First-principles data

1. Mg2SeBr2 [R-3m], for T = 300 K: r2SCAN+rVV10 intragranular κ_lat along the a axis (grain size 100 nm) 3.9 W/m-K, lattice thermal conductivity κL of an individual 100 nm crystallite along the b axis 3.9 W/m-K, phonon thermal conductivity in the c direction inside one 100 nm grain 0.50 W/m-K
2. ZnV2O6 [P-1], at 300 K: DFT-r2SCAN intragranular κ_lat along the a axis (grain size 100 nm) 2.6 W/m-K, lattice thermal conductivity κL of an individual 100 nm crystallite along the b axis 2.5 W/m-K, phonon thermal conductivity in the c direction inside one 100 nm grain 2.9 W/m-K
3. MnF4 [I41/a], for T = 300 K: r2SCAN+U intragranular κ_lat along the a axis (grain size 100 nm) 2.5 W/m-K, lattice thermal conductivity κL of an individual 100 nm crystallite along the b axis 2.5 W/m-K, phonon thermal conductivity in the c direction inside one 100 nm grain 0.74 W/m-K
4. CuH2Se2O6 [P21/c], for T = 300 K: r2SCAN+rVV10 intragranular κ_lat along the a axis (grain size 100 nm) 1.6 W/m-K, phonon thermal conductivity in the c direction inside one 100 nm grain 0.90 W/m-K